[PBEsol] ScYGaN3 (scandium yttrium gallium nitride) (P3m1), fixed ScInGaN3 cell: average nearest-neighbor distance = 2.199 angstrom, average Y-site bond length (6 nearest neighbors) = 2.313 angstrom
[r²SCAN] HfMoO5 (Cm), (010) surface, 7.7 Å film: average nearest-neighbor distance = 1.853 angstrom, slab thickness d between the centres of the outermost atoms = 7.988 angstrom, shortest interatomic distance d_min = 1.681 angstrom
[PBE] TaNbCN(100) surface (Imm2), 7.5 Å thick layer: average nearest-neighbor distance = 2.142 angstrom, slab thickness d between the centres of the outermost atoms = 5.805 angstrom, shortest interatomic distance d_min = 2.024 angstrom
[r²SCAN] AgAl5 (C2/m), (100) surface, 21.0 Å film: average nearest-neighbor distance = 2.813 angstrom, slab thickness d between the centres of the outermost atoms = 18.79 angstrom, shortest interatomic distance d_min = 2.800 angstrom
[PBEsol] cubic perovskite PbZrO3, fixed BaZrO3 cell: average nearest-neighbor distance = 2.269 angstrom, average Pb-site bond length (12 nearest neighbors) = 2.963 angstrom
[LDA] ScCdInO4 (scandium cadmium indium oxide) (R3m), (11-20) slab, 5.1 Å thick layer: average nearest-neighbor distance = 2.019 angstrom, slab thickness d between the centres of the outermost atoms = 3.749 angstrom, shortest interatomic distance d_min = 1.871 angstrom
[PBE] ordered RuP0.5As0.5(010) surface (Pmc21), 19.4 Å thick layer: average nearest-neighbor distance = 2.305 angstrom, slab thickness d between the centres of the outermost atoms = 18.14 angstrom, shortest interatomic distance d_min = 2.195 angstrom
[r2SCAN+D3(BJ)] ordered Hf0.5Zr0.5SSe (Cm), nanosheet, 1-layer: average nearest-neighbor distance = 2.584 angstrom, separation of the outermost nuclei along the surface normal = 3.001 angstrom, a-axis lattice constant = 3.713 angstrom, unit-cell parameter b = 6.427 angstrom
[PBEsol] LaRu2P2 (I4/mmm), on the lattice of LaRu2Si2: average nearest-neighbor distance = 2.556 angstrom, average P-site bond length (4 nearest neighbors) = 2.385 angstrom
[PBE] Rb2GeS3 (C2/m), +1% biaxial strain in the (100) plane, other dimensions held: average nearest-neighbor distance = 2.612 angstrom, minimum first-shell distance around S = 2.188 angstrom, longest center-to-vertex distance in the S coordination polyhedron = 2.323 angstrom
[r²SCAN] TiWRuC (titanium tungsten ruthenium carbide) (P-6m2), fixed TiWAlC cell: average nearest-neighbor distance = 2.297 angstrom, average Ru-site bond length (12 nearest neighbors) = 2.889 angstrom
[PBEsol] GeO2 (P42/mnm), fixed OsO2 cell: average nearest-neighbor distance = 1.934 angstrom, average Ge-site bond length (6 nearest neighbors) = 1.987 angstrom